DFT results

Formula & Symmetry & Method & Remark & Result \\
\hline
strontium mercury phosphide (Sr$_{3}$Hg$_{2}$P$_{4}$) & C2/m, no. 12 & SOGGA & - & unit cell volume 425.5 Å³; number of formula units Z 2; volume per atom 23.64 Å³ \\
LaRhPdSi2 & I-4m2 & r²SCAN & - & unit cell volume (10 atoms) 178.5 Å³ \\
ordered In$_{0.75}$Al$_{0.25}$As & R3m, no. 160 & GGA-PBE & - & unit cell volume (hexagonal axes) 672.0 Å³; number of atoms in the cell 24 \\
Ga$_{2}$B$_{2}$As$_{3}$Sb & P1, no. 1 & r²SCAN & - & unit cell volume (Z = 1) 153.1 Å³ \\
K$_{2}$FeGe$_{3}$Se$_{8}$ & P2$_{1}$, no. 4 & PBE+D3 & D3 may have made this false & unit cell volume (56 atoms) 1544 Å³ \\
Li$_{2}$GeSeTe & P2$_{1}$/m, no. 11 & GGA-PBEsol & - & unit cell volume 223.9 Å³; number of formula units Z 2 \\
Ag$_{3}$AuCu$_{2}$Sn$_{2}$ intermetallic & Pm, no. 6 & PET-MAD-S 1.6 (machine-learned potential) & - & unit cell volume (8 atoms) 139.6 Å³; volume per atom 17.45 Å³ \\
BSe & Fm$\bar{3}$m, no. 225 & LDA & - & unit cell volume (8 atoms) 98.99 Å³ \\
cobalt germanide (CoGe) & Pnma, no. 62 & HSE06 & - & unit cell volume 100.4 Å³; number of formula units Z 4 \\
Ni4BeB4 & Immm & r²SCAN & - & unit cell volume (18 atoms) 143.8 Å³; volume per atom 7.990 Å³ \\
ZrSi & Fm-3m & r²SCAN & - & unit cell volume (8 atoms) 157.7 Å³ \\
CdZn$_{3}$SiO$_{6}$ & R3m, no. 160 & SevenNet-l3i5 (machine-learned potential) & - & unit cell volume (hexagonal axes) 389.2 Å³; number of atoms in the cell 33 \\
ScZr$_{4}$Te$_{2}$Se$_{6}$ & C2/m, no. 12 & r²SCAN & - & unit cell volume 669.2 Å³; number of formula units Z 2 \\
SrAu$_{2}$ZnSn intermetallic & I$\bar{4}$m2, no. 119 & GGA-PBEsol & - & unit cell volume 226.7 Å³; number of atoms in the cell 10 \\
titanium gallium silicide (Ti$_{16}$GaSi$_{31}$) & C2, no. 5 & r²SCAN & - & unit cell volume (Z = 2) 1348 Å³ \\
cesium potassium lithium phosphide (Cs$_{3}$KLi$_{2}$P$_{2}$) & Pm, no. 6 & PBEsol+D3 & - & unit cell volume 250.3 Å³; number of formula units Z 1; volume per atom 31.29 Å³ \\